DFT results

LaMg2Pd [Cmcm] / DFT (r2SCAN) / volume of the conventional unit cell (16 atoms) 380.5 Å³ / volume per atom 23.78 Å³
PdSc2Zn [P4/mmm] / PET-OMat-S (machine-learned potential) / volume of the conventional unit cell (Z = 1) 74.11 Å³
CdI2-type PtSe2 / PBE+D3(BJ) / volume of the conventional unit cell (3 atoms) 59.35 Å³ / volume per atom 19.78 Å³
InGeGaTe3 [P3m1] / DFT (r2SCAN) / volume of the conventional unit cell 166.0 Å³ / number of atoms in the cell 6 / volume per atom 27.66 Å³
NbO5W [I4mm] / MACE-MPA-0 (machine-learned potential) / volume of the conventional unit cell (14 atoms) 268.7 Å³
hurlbutite (Be2CaO8P2) / DFT (r2SCAN) / volume of the conventional unit cell (Z = 4) 568.9 Å³
AgCu3Ni2 [Pm] / DFT (PBE) / volume of the conventional unit cell 76.28 Å³ / number of atoms in the cell 6
CdHg3Zn3Te7 [R3m] / LDA+U / volume of the conventional unit cell (hexagonal axes, 42 atoms) 1287 Å³ / volume per atom 30.65 Å³